Calculated properties

AgAu4CaIn2 in R-3m, #166 / DFT-r2SCAN / mean atomic volume 21 Å³/atom
barium tungstate in P2_1/c, #14 / DFT-r2SCAN / shortest W–O bond length 1.76 Å / shortest Ba–O bond length 2.57 Å
anti-K2NiF4-type As2Ca4O, holes / r²SCAN with spin–orbit coupling / Seebeck coefficient (1e+18 cm⁻³ doping, 300 K) 485 uV/K / Seebeck coefficient (1e+19 cm⁻³ doping, 300 K) 292 uV/K / Seebeck coefficient (1e+20 cm⁻³ doping, 300 K) 123 uV/K / Seebeck coefficient (1e+21 cm⁻³ doping, 300 K) 46 uV/K
Cr8FeMn3O16 in Cm, #8 / r²SCAN+U / hole effective mass along the b axis 8.4 mₑ / hole effective mass mh* at 5° from [100] 38 mₑ
Al18Mg3W2 in Fd-3m, #227, (110) surface, terminated by half a plane of Al over half a plane of MgW, 2 Al, 2 Al, half a plane of Al and Mg2WAl4 / DFT-r2SCAN / surface energy γ 1.3 J/m2
Ba2PdTe in R-3m, #166 / DFT-PBEsol / heat of formation -1.0 eV/atom
LiO8W2Yb in P2/c, #13 / DFT-r2SCAN / heat of formation -2.7 eV/atom
CoSiTa in F-43m, #216, temperature: 300, mass of: Co, mass: 28.0 / Boltzmann equation in r²SCAN, with Co's mass set to 28 / κl,avg (300 K, BTE, r2SCAN, mass of one element modified) 63.25 W/m·K / largest principal value of the r2SCAN BTE lattice thermal conductivity tensor at room temperature with the mass of one element artificially altered 63.25 W/m·K / r2SCAN BTE phonon thermal conductivity κph in the direction of poorest heat conduction at room temperature, with one element assigned a different mass 63.25 W/m·K / κL,max/κL,min at room temperature (r²SCAN, BTE, mass of one element modified) 1.00 / κ_lat (avg., isotopically pure, 300 K, r2SCAN-BTE, mass of one element modified) 64.13 W/m·K / mean relative phonon linewidth at room temperature (BTE, r2SCAN, one element's mass changed) 0.25 %
GeO8Ti3 in C222, #21, holes / HSE06 with spin–orbit coupling / peak τ-scaled power factor σS²/τ at room temperature 14 ×10¹⁰ W/(m K² s) / peak τ-scaled power factor σS²/τ at 600 K 37 ×10¹⁰ W/(m K² s) / peak τ-scaled power factor σS²/τ at 900 K 54 ×10¹⁰ W/(m K² s)
alpha-lead orthovanadate / DFT-r2SCAN / pressure dependence ∂νi/∂P of the highest-frequency vibration 5.5 cm-1/GPa / mode Grüneisen parameter of the highest-frequency phonon 0.24 / γ_min for phonon modes with ω ≥ 50 cm-1 -0.5 / K0 36 GPa
γ-bismuth triborate, B vacancy defect (VB), site 4e at 0.32 0.66 0.79, in the growth that favours it most / r²SCAN with HSE06 band edges / formation energy ΔEf with the Fermi level at the center of the bandgap 2.57 eV
GaRu5V4 in P4/mmm, #123 / DFT-r2SCAN / Curie temperature 248 K / magnetic ordering temperature in the mean-field approximation 314 K / TCW 308 K / energy span of the magnon dispersion 457 meV
Mg4Pt2AgAu in R-3m / DFT-r2SCAN / elastic constant C11 177 GPa / elastic constant C12 79.4 GPa / elastic constant C13 61.2 GPa / elastic constant C33 195 GPa / elastic constant C44 29.7 GPa / elastic constant C14 -25.5 GPa
K3Li2PbF9 in P-3m1 / DFT-r2SCAN / calculated min. direct gap (incl. SOC) 2.54 eV
B2Ba2O6Sr in R-3m, #166 / DFT-r2SCAN / electron DOS effective mass 0.58 mₑ / Nc at room temperature 1.1e+19 cm⁻³ / energy difference between the first and second conduction bands 0.99 eV / mh* 1.9 mₑ / density of states effective mass of holes 2.6 mₑ / 300 K effective density of valence-band states NV 1.1e+20 cm⁻³
Al2Ni4O25Ti9 in P2_1/m, #11 / DFT-r2SCAN / heat of formation -2.9 eV/atom